DFT results

| crystal | symmetry | functional | result |
|---|---|---|---|
| Ir2Pt4Si5 | P21/m | r2SCAN | volume of the unit cell (Z = 2) 330.2 Å³ |
| cuprite-type disilver oxide | - | PBE | conventional cell volume (6 atoms) 112.6 Å³ |
| rock-salt LaAs | Fm-3m | PBEsol | unit-cell volume 228.1 Å³; number of formula units Z 4 |
| MoTa6 | #148 | PBEsol | volume of the conventional unit cell (hexagonal axes, 21 atoms) 363.0 Å³ |